{"compound": "K2AgEuCl6", "space_group": "R-3m", "method": "r2SCAN+rVV10", "main component Vzz of the EFG tensor at K [×10²¹ V/m²]": -0.23, "ηQ(K)": 0.00, "magnitude of the K quadrupole coupling constant [MHz]": 0.340, "highest pure quadrupole resonance frequency of potassium [MHz]": 0.170, "main component Vzz of the EFG tensor at Ag [×10²¹ V/m²]": -0.68, "ηQ(Ag)": 0.00}
{"compound": "KAgTeCl6", "space_group": "P312", "method": "r2SCAN+rVV10", "main component Vzz of the EFG tensor at K [×10²¹ V/m²]": -0.108, "ηQ(K)": 0.01, "magnitude of the K quadrupole coupling constant [MHz]": 0.157, "highest pure quadrupole resonance frequency of potassium [MHz]": 0.079, "main component Vzz of the EFG tensor at Ag [×10²¹ V/m²]": 1.48, "ηQ(Ag)": 0.00}